crystal; space group; method; remark; result
β-triniobium octabromide; -; vdW-DF3-opt2; -; volume of the unit cell (hexagonal axes, 66 atoms) 1667 Å³
HfSi2GeO8; Cmm2; r²SCAN; -; "volume of the unit cell 223.7 Å³; number of atoms in the cell 24; volume per atom 9.320 Å³"
Pb3Sn5O12; P1, #1; MACE-MPA-0 (machine-learned potential); -; "volume of the unit cell 309.7 Å³; number of formula units Z 1"
CsCNS; Pbcm, #57; CHGNet 0.3.0 (machine-learned potential); -; "volume of the unit cell 454.4 Å³; number of atoms in the cell 16"
Ag2SnSeS2; Cmc21; r²SCAN+rVV10; -; "volume of the unit cell 602.9 Å³; number of atoms in the cell 24"
niobium diphosphide; P6/mmm, #191; DFT-LDA; -; "volume of the unit cell 42.34 Å³; number of formula units Z 1"
Ba2TeS; P4/mmm, #123; GGA-PBEsol; -; volume of the unit cell (4 atoms) 148.6 Å³
platinum; -; GGA-PBE; -; volume of the unit cell (4 atoms) 62.44 Å³
D019 Rh3Mo; -; GGA-PBEsol; -; "volume of the unit cell 110.3 Å³; number of formula units Z 2"
Na2TlCl5; I4mm; GGA-PBEsol; doubtful: two programs disagree under PBEsol; "volume of the unit cell (Z = 2) 604.8 Å³; volume per atom 37.80 Å³"
sodium yttrium sulfide; R-3m, #166; LAK; -; volume of the unit cell (hexagonal axes, 12 atoms) 274.5 Å³
dimolybdenum nitride; Pnnm, #58; r²SCAN; -; "volume of the unit cell 72.79 Å³; number of formula units Z 2"
MoW2O9; Cmmm, #65; PW91; -; volume of the unit cell (24 atoms) 337.8 Å³
Ti4Al2CN; P-3m1; GGA-PBE; -; volume of the unit cell (Z = 1) 108.8 Å³
Hg3Pt6CaB2; P6/mmm, #191; r²SCAN; -; "volume of the unit cell 206.4 Å³; number of atoms in the cell 12"
TaSCl2; C2/m, #12; r²SCAN+rVV10; -; "volume of the unit cell 361.9 Å³; number of atoms in the cell 16"
GaIrSc2; P4/mmm, #123; r²SCAN; -; "volume of the unit cell 69.84 Å³; number of formula units Z 1"
B2 ScAg; Pm-3m; HSEsol; -; "volume of the unit cell 39.12 Å³; number of atoms in the cell 2"
NiCu4Ag4; I4/mmm; PET-OMat-S (machine-learned potential); -; "volume of the unit cell 258.5 Å³; number of atoms in the cell 18"
boron antimonide; P4_2/mnm, #136; HSE; -; "volume of the unit cell 150.8 Å³; number of atoms in the cell 8; volume per atom 18.85 Å³"
Y4BiPdSe3; R3m; r²SCAN+rVV10; -; "volume of the unit cell (hexagonal axes) 655.6 Å³; number of atoms in the cell 27"
AlFeB; Cmcm, #63; r²SCAN; -; "volume of the unit cell 120.6 Å³; number of formula units Z 4"
BeSr2TeO6; Fm-3m, #225; r²SCAN; -; "volume of the unit cell 452.0 Å³; number of formula units Z 4"
barium cyanamide; R-3m, #166; GGA-PBE; -; "volume of the unit cell (hexagonal axes) 248.8 Å³; number of atoms in the cell 12"
TiCu; P3m1; GGA-PBEsol; -; volume of the unit cell (Z = 5) 139.3 Å³
In4AsNSb2; Pm, #6; GGA-PBEsol; -; volume of the unit cell (Z = 1) 217.7 Å³
Al2CS; R3m, #160; SevenNet-0 (machine-learned potential); -; "volume of the unit cell (hexagonal axes, Z = 3) 186.8 Å³; volume per atom 15.57 Å³"
Al2CuTi; R3m, #160; EAM (force field); -; "volume of the unit cell (hexagonal axes) 191.1 Å³; number of formula units Z 3"
TaMgB4; P6/mmm, #191; GGA-PBE; -; "volume of the unit cell 56.70 Å³; number of formula units Z 1"
Cd7Se6Te; R3m; GGA-PBEsol; -; "volume of the unit cell (hexagonal axes) 1220 Å³; number of atoms in the cell 42"
Hg2Na; P6/mmm, #191; GGA-PBEsol; -; volume of the unit cell (3 atoms) 70.03 Å³
Ni3Ti; Fm-3m, #225; r²SCAN; -; volume of the unit cell (Z = 4) 185.9 Å³